Calculated properties

Formula  Symmetry  Theory  Result
monoclinic Ag2CdGeTe3Se  Cm  GGA-PBEsol  conventional cell volume 475.6 Å³; number of atoms in the cell 16
orthorhombic YMgPt2Ga4  Amm2  r²SCAN  volume of the conventional unit cell (Z = 2) 283.7 Å³
orthorhombic In3(BF4)F2  Cmcm  r²SCAN+rVV10  volume of the conventional unit cell 744.8 Å³; number of formula units Z 4
CsRbMg2Sb2  P4mm  r²SCAN+rVV10  volume of the conventional unit cell 209.3 Å³; number of formula units Z 1; volume per atom 34.89 Å³